* Hf2Ge (112)/TiS3 (10-1) junction: r²SCAN+rVV10 shortest interatomic distance across the interface 2.32 Å, interfacial dipole energy -1.58 eV